First-principles data

KSc2InSe4 in C2/m by r2SCAN+rVV10 -> unit cell volume 405.6 Å³, number of formula units Z 2
CdMgSSe in P4/mmm by PBEsol -> unit cell volume 80.59 Å³, number of formula units Z 1
tetragonal InSe2Tl by r2SCAN+rVV10 -> unit cell volume 445.6 Å³, number of formula units Z 4
P7Pt3 in Pca21 by r2SCAN+rVV10 -> unit cell volume 1299 Å³, number of formula units Z 8
CsGaCr2O8 in P-3m1 by r2SCAN -> unit cell volume (Z = 1) 205.1 Å³
Mg3O4Zn in R-3m by PBE+D3(BJ) -> unit cell volume (hexagonal axes) 226.7 Å³, number of formula units Z 3
La4OsSi in C2/c by r2SCAN -> unit cell volume 711.1 Å³, number of atoms in the cell 24
ScAlAs2 in P3m1 by HSE06+D3 -> unit cell volume (Z = 1) 85.20 Å³, volume per atom 21.30 Å³
LiNbOsSi in F-43m by HSE06 -> unit cell volume (Z = 4) 218.1 Å³
AlAsInSb in P3m1 by PBE -> unit cell volume 119.2 Å³, number of formula units Z 1
KO6VW in Pnma by r2SCAN -> unit cell volume 506.2 Å³, number of atoms in the cell 36, volume per atom 14.06 Å³
AlCoSi in P21/m by HSE06 -> unit cell volume 79.47 Å³, number of atoms in the cell 6
Al3InP4 in Pmc21 by r2SCAN -> unit cell volume 694.1 Å³, number of atoms in the cell 32
CaTiPb2O6 in P4mm by PBEsol -> unit cell volume 139.9 Å³, number of atoms in the cell 10
LaNi in R-3m by PET-OMat-S (machine-learned potential) -> unit cell volume (hexagonal axes) 314.5 Å³, number of formula units Z 6
LaN2Th in R-3m by optB86b-vdW -> unit cell volume (hexagonal axes, Z = 3) 212.6 Å³
AlCd2In3O8 in R-3m by PET-OMAD-S (machine-learned potential) -> unit cell volume (hexagonal axes, 42 atoms) 546.0 Å³, volume per atom 13.00 Å³
F2Se3SnSr2 in Pnma by r2SCAN -> unit cell volume (Z = 4) 735.7 Å³
trigonal FOY by r2SCAN -> unit cell volume (hexagonal axes) 236.2 Å³, number of atoms in the cell 18
AlIr6Sc5 in Immm by r2SCAN -> unit cell volume (24 atoms) 384.2 Å³
ilmenite-type MnNiO3 by PET-OMat-S (machine-learned potential) (remark: not the ground state) -> unit cell volume (hexagonal axes, Z = 6) 297.0 Å³, volume per atom 9.901 Å³
Mg2ZnCdPt2O8 in Imm2 by r2SCAN -> unit cell volume (28 atoms) 324.6 Å³
Al3Mo2Pt2Ti in P4mm by r2SCAN-L -> unit cell volume 121.6 Å³, number of formula units Z 1
GeMgP4Sr3 in Pnma by r2SCAN -> unit cell volume 907.6 Å³, number of atoms in the cell 36
Mg2SbTe2 in P63/mmc by r2SCAN+D3(BJ) -> unit cell volume (Z = 2) 279.5 Å³
Ag2NbZr in Amm2 by PBE -> unit cell volume 150.9 Å³, number of atoms in the cell 8
YAuS2 in P63/mmc by r2SCAN+rVV10 -> unit cell volume (Z = 2) 210.2 Å³
Ni7Rh in Fm-3m by PBEsol -> unit cell volume (Z = 4) 348.3 Å³
F8HfLi2Sr in I-4 by r2SCAN -> unit cell volume (24 atoms) 290.4 Å³
LaNiSb in P63/mmc by PBE -> unit cell volume (Z = 2) 143.9 Å³
Cs3NiO4 in P-1 by r2SCAN+U -> unit cell volume (Z = 2) 361.0 Å³
CdMoO6Te in P-421m by r2SCAN+rVV10 -> unit cell volume (18 atoms) 249.1 Å³, volume per atom 13.84 Å³